Computed values

compound & symmetry & theory & remark & result \\
\hline
WHfO4 & Cmmm & MACE-MPA-0 (machine-learned potential) & doubtful: it relaxed to a cell whose proportions differ from the given one's by over 8% & volume of the conventional unit cell 152.1 Å³; number of atoms in the cell 12 \\
calcium metagermanate (CaGeO$_{3}$) & R-3, no. 148 & hybrid DFT (HSE06) & - & conventional cell volume (hexagonal axes, Z = 6) 346.8 Å³ \\
PtNiRu$_{2}$ & C2/m, no. 12 & DFT (PBEsol) & - & unit cell volume 104.8 Å³; number of formula units Z 2; volume per atom 13.10 Å³ \\
1T-hafnium ditelluride & - & rev-vdW-DF2 & - & conventional cell volume (Z = 1) 89.32 Å³ \\
KEuPd5Cu5 & Cmm2 & revPBE+U & - & volume of the conventional unit cell 435.5 Å³; number of formula units Z 2 \\
GaSc$_{3}$N$_{3}$As & P3m1, no. 156 & HSE12s & - & unit cell volume (Z = 1) 128.1 Å³; volume per atom 16.02 Å³ \\
SrMg$_{2}$Sb$_{2}$ & P-3m1, no. 164 & DFT (r2SCAN) & - & unit cell volume (5 atoms) 151.8 Å³ \\
CsNaSb & I4/mmm & DFT (PBEsol) & - & unit cell volume 487.0 Å³; number of atoms in the cell 12; volume per atom 40.58 Å³ \\
BaRh$_{2}$In & P6$_{3}$/mmc, no. 194 & DFT (r2SCAN) & - & volume of the unit cell 207.2 Å³; number of formula units Z 2; volume per atom 25.90 Å³ \\
TiNi$_{2}$Au & P4/mmm, no. 123 & mBEEF & - & cell volume 52.21 Å³; number of atoms in the cell 4 \\
Pt3ZnGa2 & P4/mmm & PET-OMat-S (machine-learned potential) & - & unit cell volume 90.75 Å³; number of atoms in the cell 6; volume per atom 15.12 Å³ \\
CaLaNiN & Cmcm, no. 63 & DFT (r2SCAN) & - & conventional cell volume 315.8 Å³; number of formula units Z 4 \\
ZrPtSb & Pnma, no. 62 & DFT (PBEsol) & - & cell volume 233.0 Å³; number of formula units Z 4 \\
Au2ZnSiTe4 & I-42m & DFT (r2SCAN) & - & unit cell volume 470.3 Å³; number of formula units Z 2 \\
Ba$_{4}$PtPd & C2/m, no. 12 & PET-OMat-S (machine-learned potential) & - & volume of the unit cell 565.2 Å³; number of formula units Z 2 \\
Pb$_{15}$BiTe$_{16}$ & Im-3m, no. 229 & HSEsol & - & unit cell volume (Z = 2) 2129 Å³ \\
CdHg4Te5 & I-4m2 & LAK & - & cell volume V 758.3 Å³; number of atoms in the cell 20; volume per atom 37.92 Å³ \\
Ir$_{2}$Ga$_{3}$ & P-3m1, no. 164 & DFT (r2SCAN) & - & conventional cell volume (5 atoms) 78.65 Å³ \\
KAg2HfCl8 & P-1 & r²SCAN+rVV10 & - & unit cell volume (Z = 1) 307.2 Å³ \\
NbTiGe2 & Cmmm & DFT-LDA & - & unit-cell volume 125.1 Å³; number of formula units Z 2 \\
Sc2MoO6 & I-42m & DFT (PBEsol) & - & volume of the conventional unit cell 215.5 Å³; number of atoms in the cell 18; volume per atom 11.97 Å³ \\
Na$_{3}$In(PO$_{4}$)$_{2}$ & P2$_{1}$/c, no. 14 & DFT (r2SCAN) & - & unit-cell volume 663.0 Å³; number of formula units Z 4 \\
Zr$_{2}$Au & I4/mmm, no. 139 & DFT (PBE) & - & conventional cell volume 127.9 Å³; number of atoms in the cell 6; volume per atom 21.31 Å³ \\
CdZn$_{5}$S$_{5}$Se & P3m1, no. 156 & Stillinger-Weber (force field) & - & unit cell volume 253.4 Å³; number of formula units Z 1; volume per atom 21.11 Å³ \\
Cu2MgSiTe4 & I-4 & r²SCAN+rVV10 & - & unit cell volume 438.7 Å³; number of formula units Z 2 \\
ZrTiO$_{4}$Br$_{4}$ & C2, no. 5 & MACE-MPA-0+D3(BJ) (machine-learned potential) & - & unit cell volume 425.4 Å³; number of atoms in the cell 20; volume per atom 21.27 Å³ \\
TiCoNiCu & F-43m, no. 216 & DFT (r2SCAN) & - & volume of the conventional unit cell (16 atoms) 190.9 Å³ \\
FeRu2Pd & P-6m2 & DFT (r2SCAN) & - & unit cell volume (4 atoms) 54.00 Å³; volume per atom 13.50 Å³ \\
Al$_{6}$ScInN$_{8}$ & R-3m, no. 166 & PET-OMAD-S+D3(BJ) (machine-learned potential) & - & unit-cell volume (hexagonal axes) 431.1 Å³; number of formula units Z 3 \\
In$_{2}$AlN$_{2}$P & P3m1, no. 156 & PET-OMat-S (machine-learned potential) & - & cell volume V (12 atoms) 207.3 Å³; volume per atom 17.28 Å³ \\
palladium diselenide (PdSe$_{2}$) & P2$_{1}$/c, no. 14 & DFT-LDA & doubtful: it relaxed to a cell whose proportions differ from the given one's by over 8% & cell volume V 117.7 Å³; number of atoms in the cell 6; volume per atom 19.62 Å³ \\
TiO(SO4) & Cc & DFT (r2SCAN) & - & unit-cell volume (Z = 4) 337.7 Å³ \\